Computed values

SrMgPdSi₂ [I4̄m2, No. 119] by SevenNet-0 (machine-learned potential) (remark: without LO-TO splitting) -> ω_max(Γ) 339 cm^-1
PdPtBr₆ [R3̄, No. 148] by SOGGA (remark: doubtful: a missing or small moment may come from starting with too little spin, or none; without LO-TO splitting) -> ω_max(Γ) 213 cm^-1
AuCu7 [Fm-3m] by EAM (force field) (remark: without LO-TO splitting) -> ω_max(Γ) 248 cm^-1
La₂MgZnN [P4/mmm, No. 123] by AM05 (remark: without LO-TO splitting) -> ω_max(Γ) 543 cm^-1
HfIn3N4 [Pm-3m], +1.6% biaxial strain in the (110) plane by GFN1-xTB (tight binding) (remark: without LO-TO splitting) -> ω_max(Γ) 312 cm^-1
C₁₀H₈ClCuN₂S [P1̄, No. 2] by r²SCAN+rVV10 (remark: without LO-TO splitting) -> ω_max(Γ) 3226 cm^-1
Pb₂Sn₂SSe₃ [Pmm2, No. 25] by MACE-MPA-0 (machine-learned potential) (remark: without LO-TO splitting) -> ω_max(Γ) 183 cm^-1
Hg₅S₄Te [I4̄, No. 82] by PET-OMat-S+D3(BJ) (machine-learned potential) (remark: without LO-TO splitting) -> ω_max(Γ) 269 cm^-1